Calculated properties

Ag12Te (P4/nmm) by r2SCAN+rVV10 => volume of the unit cell (Z = 2) 480.2 Å³, volume per atom 18.47 Å³
InGa3AsBi3 (Amm2) by PET-OMat-S (machine-learned potential) => unit-cell volume 522.3 Å³, number of atoms in the cell 16
AlCr3O6 (R3) by r²SCAN => unit cell volume (hexagonal axes) 280.8 Å³, number of atoms in the cell 30
Al4Sb3P (P-43m) by r2SCAN+rVV10 => volume of the conventional unit cell (8 atoms) 214.6 Å³, volume per atom 26.82 Å³